At the r2SCAN+rVV10 level, rhombohedral Cs3InU3S8 (R-3m, No. 166) shows a total magnetic moment of 7.73 μB per formula unit.